Computed values

compound  symmetry  theory  remark  net magnetic moment [μB/formula unit]
tetragonal Cs4VCl6  P4/mnc  r²SCAN+U+rVV10  -  3.00
Y3Pt4  R-3  MS2  -  0.00
orthorhombic Lu3Pt4Si4  Immm  DFT (r2SCAN)  -  0.00
tetragonal ReMn5Pt2  P4/mmm  DFT-PBE  another spin order may be lower  3.13
orthorhombic CoGaS3  Cmc2_1  r²SCAN+rVV10  -  0.00
rhombohedral Sn2ZrRuO6  R3m  DFT-PBE  another spin order may be lower  2.0
hexagonal YAuSi  P6_3/mmc  DFT-PBE  -  0.00
hexagonal CaTl2  P6_3/mmc  DFT (r2SCAN)  -  0.00
tetragonal Tl2HgSiSe4  I-42m  DFT (r2SCAN)  -  0.00
monoclinic Y2Si4CN6  P2_1/c  DFT (r2SCAN)  -  0.00
hexagonal LaPd2Ga3  P6/mmm  r²SCAN+rVV10  -  0.00
hexagonal Ba3NiSb2O9  P6_3mc  r²SCAN+U  -  0.00
Ba2Mg3H10  C2/m  DFT (r2SCAN)  -  0.00
CsMnBr3  P63/mmc  SOGGA  not the ground state  5.0
triclinic Sr8Ga16S31  P1  hybrid DFT (HSE06)  -  0.00
tetragonal CsYO2  I-42d  DFT (r2SCAN)  -  0.00
tetragonal KAgSe  P4/nmm  r²SCAN+rVV10  -  0.00
monoclinic Gd8Sn3O8  C2/m  DFT (r2SCAN)  -  0.00
Ti8O15  P-1  DFT (r2SCAN)  the magnetic order is undecided  1.00
rhombohedral B6P  R-3m  DFT (r2SCAN)  -  0.00
Zr3Te2I6  P-3m1  r²SCAN+rVV10  the magnetic order is undecided  0.00
rhombohedral Li3CeS3  R-3  DFT (r2SCAN)  -  1.00
hexagonal InMo3Se3  P6_3/m  r²SCAN+rVV10  -  0.00
Zn5Mn2Sb  I4mm  DFT (r2SCAN)  not the ground state  0.01
CrCoNiCuH4  I-4m2  DFT (r2SCAN)  -  4.51
Cs2NaTa2As4O12Cl  Fd-3  DFT (r2SCAN)  -  0.00
tetragonal Pa(BH4)4  I-42m  DFT (r2SCAN)  the magnetic order is undecided  1.00
cubic BaFeO3  -  DFT (r2SCAN)  -  4.00
hexagonal MnZn4S5  P6_3mc  DFT-PBE  another spin order may be lower  5.0
monoclinic BaTi2(P2O7)2  C2/c  r²SCAN+U  -  2.00
monoclinic La2MgReO6  P2_1/c  DFT (r2SCAN)  -  0.00
orthorhombic Co3Au3Sn2  Amm2  DFT-PBEsol  another spin order may be lower  4.14